First-principles data

Formula, Space group, System, Theory, Remark, Result
SrCaZr2O6, Cmmm, -, DFT (r2SCAN), -, theoretical E_g 3.84 eV
monoclinic MnFeF4, P21/c, -, r2SCAN+U, -, electron band mass 0.53 mₑ
orthorhombic Ba2Ac2S5, Cmce, -, r2SCAN+rVV10 shifted to the HSE06 gap, -, "index of refraction along a at a wavelength of 589 nm 2.43; n (E ∥ b, λ = 589 nm) 2.45; n (E ∥ c, λ = 589 nm) 2.43"
tetragonal Ba2Ca4Rh, I4/mmm, -, DFT (r2SCAN), -, Ba-site V_zz 0.51 ×10²¹ V/m²; barium electric field gradient (EFG) asymmetry parameter 0.00; modulus of the barium nuclear quadrupole coupling e²Qq/h 2.90 MHz; position of the highest-frequency peak in the barium NQR spectrum 1.45 MHz; Rh-site V_zz 2.93 ×10²¹ V/m²; rhodium electric field gradient (EFG) asymmetry parameter 0.00
CdIn4P4S, R3m, -, "HSE06 with spin-orbit coupling where it matters, at 300 K", -, HSE06 electron DOS mass 0.10 mₑ
film of tetragonal FePt (001) on cubic VN (100), -, -, r2SCAN+rVV10, -, shortest nearest-neighbor distance across the interface 1.91 Å
monoclinic C16H12CoN2O4, Cc, -, r2SCAN+rVV10, -, electron occupation of the 2p subshell per carbon atom 2.5; mean energy of the filled carbon 2p states measured from the valence band edge -5.64 eV; electron occupation of the 2p subshell per oxygen atom 4.7; mean energy of the filled oxygen 2p states measured from the valence band edge -3.82 eV
tetragonal HfV2(101) surface, I4122, "top layer 3 V, then Hf and, on the other side, top layer Hf, then V", DFT (r2SCAN), -, average surface formation energy 2.14 J/m²; average tensile surface stress (τ_11 + τ_22)/2 -0.1 N/m
tetragonal ordered Zr0.5Ti1.5Mn, P4/mmm, -, DFT (r2SCAN), -, mean sphere-integrated spin moment per Mn atom 1.18 μB
tetragonal Fe3Co4Al, P4/mmm, -, r2SCAN+DMFT at 600 K with a fixed double counting, -, magnetic-ion PDOS normalized to the total DOS at the poorer DMFT gap edge (0 when the gap is absent or determined by a wide band) 0.00 %; DMFT lasting moment m averaged over the Fe sites 2.42 μB
hexagonal Nb4Al3C6, P63/mmc, -, DFT (r2SCAN), -, minimum anti-site pair energy 2.35 eV
rhombohedral BaTa2O3(PO4)2, R-3m, -, DFT (r2SCAN), -, ΔE_f -2.95 eV/atom
hexagonal Nd3CuSnS7, P63, -, DFT (r2SCAN), -, elastic constant C11 112 GPa; elastic constant C12 36.4 GPa; elastic constant C13 50.5 GPa; elastic constant C33 52.3 GPa; elastic constant C44 33.5 GPa
tetragonal Mg4LaAl3, P4/mmm, on the lattice of Mg4LaGa3, MS1, -, theoretical E_g 0.00 eV
monoclinic ordered CSi0.5Ge1.5, Cm, -, DFT (r2SCAN), -, average volume per atom 14.6 Å3/atom
monoclinic Y2OS2, P21/c, "Zr substituting for Y (Zr_Y), site 4e at 0.08 0.14 0.32", r2SCAN with HSE06 band edges, further charges may be stable, "zero-phonon line for hole capture in charge state 0 2.77 eV; relaxation energy for hole capture in charge state 0 0.52 eV; ⟨ħω⟩ (h⁺ capture, initial q = 0) 50 meV; lower limit of the Huang-Rhys parameter for hole capture at q = 0 10.5; ΔE_b (classical, nonradiative hole capture, q = 0) 2.44 eV; emission maximum assuming radiative hole capture by a center of charge 0 2.25 eV"
film of CsCl-type PrHg (110) on rhombohedral RbTbSe2 (10-14), -, -, r2SCAN+rVV10, -, shortest nearest-neighbor distance across the interface 3.06 Å; interface dipole 0.64 eV
cubic ScNi2Al, Fm-3m, -, DFT (r2SCAN), -, Re(ε) at 633 nm 1.1; ε_2 at 633 nm 9.7
tetragonal NaClF, I4/mmm, -, SevenNet-0 (machine-learned potential), -, average volume per atom 18.6 Å3/atom
triclinic C6H12O14P2Zn, P-1, -, r2SCAN+rVV10, -, K_0 29 GPa
(VO)2(SeO3)3, P21/c, "neutral Se vacancy, site 4e at 0.3 0.14 0.46, Se-rich", DFT (r2SCAN), -, ΔM_net 0.0 μB
monoclinic Mg3HfTi2N6, C2/m, -, hybrid DFT (HSE06), -, minimum optical phonon frequency ω_min at the Γ point (imaginary modes negative) 42.53 cm^-1
trigonal Mo3S3Se2Te, P3m1, +1.6% uniaxial strain along [1-100], HSE06+D3(BJ), -, theoretical E_g 0.00 eV
SrB2C2, I4/mcm, -, r2SCAN+SOC, "The undoped crystal's own electrons and holes change the coefficient by 10 μV/K or more up to 10¹⁸ per cm³ at 600 K and up to 10¹⁹ at 900 K, and the second set's often at heavier doping and lower temperature too. Those values hang on the gap, and on giving electrons and holes the same relaxation time. r2SCAN usually makes a gap too narrow. HSE06 gives these bands a gap of 0.85 eV", intrinsic Seebeck coefficient along the a axis at room temperature 254 μV K⁻¹; intrinsic Seebeck coefficient along the a axis at 600 K 135 μV K⁻¹; intrinsic Seebeck coefficient along the a axis at 900 K 81 μV K⁻¹; intrinsic S_cc(300 K) 176 μV K⁻¹; intrinsic S_cc(600 K) -26 μV K⁻¹; intrinsic S_cc(900 K) -97 μV K⁻¹